Ag<sub>3</sub>Sb with Zn substituted for 2 of the 6 Sb atoms was studied in r2SCAN, where its volume change on forming from the elements equals -5.00 %, its heat of formation equals 0.0274 eV/atom and its energy above competing phases equals 0.0393 eV/atom.